{"formula": "orthorhombic YRhZn2", "sg": "No. 63", "xc": "DFT-r2SCAN", "cell volume V (16 atoms) [Å³]": 284.5}
{"formula": "tetragonal Fe6GaGe", "sg": "No. 123", "xc": "TM", "cell volume V (8 atoms) [Å³]": 93.83}
{"formula": "InGa3Al2N6", "sg": "Pm", "xc": "DFT-r2SCAN", "cell volume V (12 atoms) [Å³]": 140.7}
{"formula": "Mg3NiO4", "sg": "Pm-3m", "xc": "DFT-PBEsol", "remark": "not the ground state", "cell volume V [Å³]": 72.58, "number of atoms in the cell": 8}
{"formula": "hexagonal Ru9Pt", "sg": "No. 187", "xc": "DFT-r2SCAN", "cell volume V (Z = 1) [Å³]": 137.4, "volume per atom [Å³]": 13.74}
{"formula": "tetragonal IrCo2Al2Ga", "sg": "No. 139", "xc": "DFT-HSE06", "remark": "doubtful", "cell volume V (Z = 4) [Å³]": 296.3, "volume per atom [Å³]": 12.35}
{"formula": "tetragonal In4GaPAs4", "sg": "No. 119", "xc": "AM05", "cell volume V [Å³]": 542.7, "number of atoms in the cell": 20, "volume per atom [Å³]": 27.14}
{"formula": "monoclinic Cd3Sc3P3SeS2", "sg": "No. 8", "xc": "BEEF-vdW", "cell volume V [Å³]": 646.4, "number of formula units Z": 2}